First-principles data

R3m InGaZnO<sub>4</sub>(11-20) grown on R-3m Bi<sub>2</sub>Te<sub>3</sub>(0001) was studied in r2SCAN+rVV10, where its work of separation W<sub>sep</sub> equals 0.42 J m-2, its shortest interfacial contact distance equals 3.04 Å and its interface dipole potential equals 0.59 eV. Within r2SCAN+rVV10, Pbcn Mo<sub>2</sub>C(010) grown on Im-3m Mo(110), lattice match 2 is found to have a work of separation W<sub>sep</sub> of 5.19 J m-2, a shortest interfacial contact distance of 2.09 Å and a contact potential difference (CPD) of -0.175 eV. C2/c Ta<sub>6</sub>S(10-1) grown on Im-3m Cs(110) was studied in r2SCAN+rVV10, where its work of separation W<sub>sep</sub> equals 0.822 J m-2, its shortest interfacial contact distance equals 3.52 Å and its contact potential difference (CPD) equals 1.84 eV. R-3m Y<sub>2</sub>C(0001) grown on P6<sub>3</sub>/mmc V<sub>2</sub>AlC(0001) was studied in r2SCAN+rVV10, where its work of separation W<sub>sep</sub> equals 3.06 J m-2, its shortest interfacial contact distance equals 2.97 Å and its contact potential difference (CPD) equals -0.908 eV. I4/mmm ZrAl<sub>3</sub>(101) grown on Fm-3m Cu(100), lattice match 2 was studied in r2SCAN+rVV10, where its work of separation W<sub>sep</sub> equals 3.19 J m-2, its shortest interfacial contact distance equals 2.29 Å and its contact potential difference (CPD) equals -0.206 eV. P6<sub>3</sub>/mmc YSF(0001) grown on P6<sub>3</sub>/mmc LaSeF(0001), lattice match 3 was studied in r2SCAN+rVV10, where its work of separation W<sub>sep</sub> equals 1.57 J m-2, its shortest interfacial contact distance equals 2.29 Å and its interface dipole potential equals 2.89 eV. F-43m InP(110) grown on Pm-3m BaZrO<sub>3</sub>(110) was studied in r2SCAN+rVV10, where its work of separation W<sub>sep</sub> equals 1.24 J m-2, its shortest interfacial contact distance equals 2.18 Å and its interface dipole potential equals 1.27 eV. Within r2SCAN+rVV10, the WO<sub>3</sub>(010) (monoclinic tungsten trioxide structure)–Au(111) interface (remark: this method failed a lab check: a work of adhesion's change between two substrates) is found to have a work of separation W<sub>sep</sub> of 0.40 J m-2, a metal–substrate work of adhesion W<sub>a</sub> (not exceeding 2σ_metal) of 0.40 J m-2 and an equilibrium contact angle of 132 degrees.